compound; symmetry; functional; result
BiTiSiO5; P4/nmm; r²SCAN+U+rVV10; "unit cell volume 249.0 Å³; number of atoms in the cell 16"
Co3Sn2S2; R-3m; revPBE+D3; "unit cell volume (hexagonal axes) 312.1 Å³; number of formula units Z 3; volume per atom 14.86 Å³"
In3BP3As; P3m1, No. 156; LDA; "unit cell volume 178.3 Å³; number of atoms in the cell 8; volume per atom 22.29 Å³"
HgP2; P6_3/mmc, No. 194; optB88-vdW; "unit cell volume 141.6 Å³; number of formula units Z 2; volume per atom 23.61 Å³"
MoZn3O5; P3, No. 143; r²SCAN; "unit cell volume (Z = 8) 849.6 Å³; volume per atom 11.80 Å³"
Cd5TeSe4; P3m1; r²SCAN+rVV10; "unit cell volume 591.6 Å³; number of atoms in the cell 20"
MgBePbGeP4; I-4; HSE06; "unit cell volume 340.2 Å³; number of formula units Z 2"
NbSe; P-6m2; PET-OMAD-S (machine-learned potential); unit cell volume (2 atoms) 34.37 Å³
C10H12N2O4Zn; P2/c, No. 13; r²SCAN+rVV10; "unit cell volume 504.6 Å³; number of atoms in the cell 58"
ferroelectric TaLiO3; R3c, No. 161; RPBE; "unit cell volume (hexagonal axes) 335.0 Å³; number of formula units Z 6; volume per atom 11.17 Å³"
CdCu2SiSeSTe2; P1, No. 1; HSE06; "unit cell volume 195.6 Å³; number of formula units Z 1"
In3LiSb2Te2; P-4m2, No. 115; SCAN+rVV10; "unit cell volume (8 atoms) 267.6 Å³; volume per atom 33.45 Å³"
ZrSi5C3Ge3; P3m1, No. 156; PET-OMat-S (machine-learned potential); "unit cell volume 181.7 Å³; number of formula units Z 1"
SrCa2Zn2Si2; R-3m; MACE-MPA-0 (machine-learned potential); unit cell volume (hexagonal axes, 21 atoms) 559.8 Å³
Li2ClF3; C2/m; r²SCAN+rVV10; unit cell volume (12 atoms) 129.1 Å³
Si2O3; R-3c, No. 167; r²SCAN; "unit cell volume (hexagonal axes) 457.2 Å³; number of atoms in the cell 30"
ordered Sc0.5In0.5N; C2/m, No. 12; GGA-PBE; "unit cell volume (16 atoms) 196.0 Å³; volume per atom 12.25 Å³"
GaAlNP; Pmm2; GGA-PBEsol; "unit cell volume (Z = 1) 60.29 Å³; volume per atom 15.07 Å³"
Mn2HTe; P2_1, No. 4; r²SCAN; unit cell volume (8 atoms) 151.4 Å³
Ge2H3I3; P1; rev-vdW-DF2; "unit cell volume 205.9 Å³; number of formula units Z 1"
VNb2Ti2N5; P3m1, No. 156; GGA-PBEsol; "unit cell volume (Z = 1) 97.57 Å³; volume per atom 9.757 Å³"
NbScCa2Sb2; P-4m2, No. 115; r²SCAN+rVV10; "unit cell volume 152.2 Å³; number of formula units Z 1; volume per atom 25.37 Å³"
Na5Mg2Tl4; P2/m; r²SCAN; "unit cell volume 304.4 Å³; number of atoms in the cell 11"
ordered Cs0.5Li0.5Br; P4/mmm, No. 123; GGA-PBEsol; unit cell volume (4 atoms) 151.0 Å³
HfOs2Ge; Fm-3m, No. 225; r²SCAN; "unit cell volume (16 atoms) 245.9 Å³; volume per atom 15.37 Å³"
FeTlCaF6; P-31c, No. 163; PBE+U; "unit cell volume 289.8 Å³; number of atoms in the cell 18; volume per atom 16.10 Å³"
InTlS2; P6_3/mmc, No. 194; r²SCAN+rVV10; "unit cell volume (16 atoms) 380.0 Å³; volume per atom 23.75 Å³"
In8PtCe2; P4/mmm, No. 123; GGA-PBE; "unit cell volume 276.5 Å³; number of atoms in the cell 11; volume per atom 25.14 Å³"
Zn9ZrMg2; R-3m, No. 166; r²SCAN; "unit cell volume (hexagonal axes) 564.5 Å³; number of atoms in the cell 36"
NbPt2Se3Te3; P3m1; r²SCAN+D3(BJ); "unit cell volume 214.8 Å³; number of formula units Z 1"
SrMg3Ag2; P6/mmm; GGA-PBEsol; unit cell volume (Z = 1) 140.9 Å³
BiCaPO6; P312, No. 149; GGA-PBEsol; unit cell volume (Z = 1) 111.3 Å³